| Formula | Symmetry | System | Method | Result |
|---|---|---|---|---|
| Au(111)/Pd-terminated PdCoO2(0001) interface | - | - | r2SCAN+rVV10 | ideal work of separation (W_sep) 3.35 J m-2; contact angle θ 0 degrees; interlayer distance at the interface 2.40 Å |
| TiCr2 | Fd-3m | at 4 GPa | DFT-PBEsol | electronic density of states near the Fermi level (within about 0.2 eV) 0.538 states/eV per atom |
| C14H14N4O2 | P21/c | - | r2SCAN+rVV10 | energy above the convex hull 187 meV per atom; E_coh 5.02 eV atom⁻¹; density 1.49 g/cm³ |
| LaCuAgSi2 | I-4m2 | - | DFT-r2SCAN | La 5d PDOS at EF (states/eV/La atom) 0.39; La 4f PDOS at EF (states/eV/La atom) 0.081; Cu 3d PDOS at EF (states/eV/Cu atom) 0.095; Ag 4d PDOS at EF (states/eV/Ag atom) 0.061; Si 3p PDOS at EF (states/eV/Si atom) 0.27 |